Q: What does r2SCAN, harmonic give for rhombohedral Y<sub>5</sub>Hf<sub>3</sub>N<sub>8</sub> (R-3m)?
A: The maximum phonon frequency (r2SCAN) is 613 cm^-1, the lowest phonon frequency at cell-doubling wave vectors from r2SCAN (negative values denote imaginary modes) is 86 cm^-1 and the top-to-bottom frequency ratio of the lowest-lying gap in the r2SCAN phonon spectrum (set to 1 in the absence of a gap) is 1.31.

Task: estimate the r2SCAN+rVV10 result for non-crystalline Hf<sub>21.3</sub>Ba<sub>15.1</sub>La<sub>2.3</sub>O<sub>61.2</sub> (remark: a learned potential made the glass; this method failed its lab check; its conductivities tend to be low).
Answer: harmonic (Allen-Feldman) thermal conductivity at 100 K 0.338 W/(m·K), harmonic (Allen-Feldman) thermal conductivity at 150 K 0.437 W/(m·K), harmonic (Allen-Feldman) thermal conductivity at 200 K 0.508 W/(m·K), harmonic (Allen-Feldman) thermal conductivity at 250 K 0.557 W/(m·K), harmonic (Allen-Feldman) thermal conductivity at 400 K 0.632 W/(m·K) and harmonic (Allen-Feldman) thermal conductivity at 500 K 0.655 W/(m·K)

Task: estimate the DFT-r2SCAN result for cubic Cs<sub>2</sub>YPuO<sub>6</sub> (Fm-3m).
Answer: unsigned on-site spin magnetic moment (Pu, w/ SOC) 1.11 μ_B

Q: What does r2SCAN with HSE06 band edges give for antisite germanium on the zinc sublattice (Ge<sub>Zn</sub>) in stannite-type Cu<sub>2</sub>ZnGeSe<sub>4</sub> (defect formation energy minimized over growth conditions) (remark: further charges may be stable)?
A: The formation energy in the +2 charge state with the Fermi level at the valence band maximum is 0.26 eV, the formation energy in the +1 charge state with the Fermi level at the valence band maximum is 0.46 eV and the formation energy in the 0 charge state with the Fermi level at the valence band maximum is 0.89 eV.

Task: estimate the DFT-HSE06 result for Sc2TiO5 (Cmc21).
Answer: calculated energy band gap 4.99 eV

Q: What does AM05 give for orthorhombic Bi<sub>2</sub>Sb<sub>2</sub>Se<sub>3</sub>Te<sub>3</sub> (Imm2) (remark: doubtful: it includes the strain energy of another functional's geometry)?
A: The ΔH<sub>f</sub> is -0.06 eV atom⁻¹.

Q: What does DFT-r2SCAN give for Fe4Ni5Zn (Pmmm)?
A: The N_3d(E<sub>F</sub>) of Fe in states/(eV·Fe atom) is 0.53, the N_3d(E<sub>F</sub>) of Ni in states/(eV·Ni atom) is 0.38 and the N_3d(E<sub>F</sub>) of Zn in states/(eV·Zn atom) is 0.015.

Task: estimate the r2SCAN with HSE06 band edges result for substitutional fluorine on the oxygen site (F<sub>O</sub>) in tetragonal Na<sub>2</sub>HgO<sub>2</sub> (I4/mmm).
Answer: ZPL energy for hole capture by the 0 charge state 1.50 eV, Franck-Condon shift d<sub>FC</sub> for capture of a hole by a center of charge 0 1.00 eV, mean phonon energy ħω for hole capture at q = 0 33 meV, lower bound to the Huang-Rhys S factor for hole capture at a centre in charge state 0 30.5 and classical energy barrier for hole capture by multiphonon emission at charge 0 0.06 eV